Computed values

crystal, space group, method, remark, result
InZrF5, Cmce, r²SCAN, -, net moment per formula unit 0.00 μB
terbium cobalt germanide Tb3Co2Ge7, Cmmm, r²SCAN, 4f moments left out, magnetic moment 0.00 μB per formula unit
niobium tungsten oxide NbWO4, I4_1md, r2SCAN+U, -, total magnetic moment per formula unit 0.00 μB
VMoFe2As4, Pm, HSE, another spin order may be lower, net moment 6.84 μB per formula unit
MgP2N4, R-3, r²SCAN, -, magnetic moment 0.00 μB per formula unit
iridium silver zinc boride Ir2AgZn2B2, I4/mmm, r²SCAN, -, net moment 0.00 μB per formula unit
VMn2Al intermetallic, Pm-3m, LDA, doubtful; another spin order may be lower, magnetic moment per formula unit 1.92 μB
rubidium lanthanum titanium oxide Rb2La2Ti3O10, P2_1/c, r²SCAN, -, total spin moment 0.00 μB per formula unit
pyrochlore Y2Ru2O7, -, r²SCAN, -, magnetic moment 0.00 μB per formula unit
cesium mercury tin sulfide Cs2HgSnS4, Pbca, r2SCAN+rVV10, -, total magnetic moment 0.00 μB per formula unit
manganese tungsten selenide MnW17Se36, Amm2, HSE06+D3, the magnetic order is undecided, total spin moment 1.00 μB per formula unit
rhodium cobalt arsenide RhCoAs, Pnma, GGA-PBE, -, total spin moment per formula unit 0.38 μB
potassium thallium ruthenium fluoride KTlRuF6, F-43m, r²SCAN, another spin order may be lower, net magnetic moment 2.00 μB per formula unit
sodium chromium selenide NaCrSe2, P-3m1, PBEsol+U+SOC, another spin order may be lower, total spin moment 3.00 μB per formula unit
Th(CN2)2, P4/mcc, r²SCAN, -, magnetic moment per formula unit 0.00 μB
Ta6MnFeIr8 intermetallic, Immm, r²SCAN, another spin order may be lower, total spin moment 4.13 μB per formula unit
Bi2GeTe4, R-3m, vdW-DF3-opt2, -, net magnetic moment 0.00 μB/formula unit
testibiopalladite (PdSbTe), -, GGA-PBEsol, -, net moment per formula unit 0.00 μB
K15NaZn8Ge8O31(O2), P1, r²SCAN, -, net moment per formula unit 0.00 μB
strontium tin phosphide SrSn2P2, R-3m, HSE, -, net magnetic moment 0.00 μB/formula unit
MnPd6Bi intermetallic, P4/mmm, TASK, -, magnetic moment 5.07 μB per formula unit
RhPd3 intermetallic, Pmmn, vdW-DF-cx, "doubtful: the run may have ended in a false, metastable or unconverged electronic or spin state", total spin moment per formula unit 0.00 μB
indium technetium oxide InTcO4, I4_1/a, r²SCAN, -, net moment 0.00 μB/formula unit
ZnAlSbTe, R3m, HSEsol, -, net magnetic moment per formula unit 0.00 μB